Crystal	Symmetry	Theory	Result
Pd8Pt2Bi	C2/m	r2SCAN	elastic constant (C44) 66.9 GPa; elastic constant (C55) 27.4 GPa; elastic constant (C66) 56.1 GPa; elastic constant (C15) -16.7 GPa; elastic constant (C25) -8.3 GPa; elastic constant (C35) 20.8 GPa
cubic Sr$_{12}$Pd$_{6}$Bi	Im-3, No. 204	r2SCAN	magnetisation 0.029 T; spin polarisation at Fermi level 14 %
P6$_{3}$/mmc Zr(0001)/Pnma LaRhO$_{3}$(110) interface	-	r2SCAN+rVV10	shortest distance across 2.05 Å; interface dipole 1.49 eV
orthorhombic RbBa$_{2}$OsO$_{5}$	Immm, No. 71	r2SCAN	mean field temperature 600 K; Curie Weiss temperature -545 K; magnon bandwidth 123 meV; fastest magnon speed 73 km/s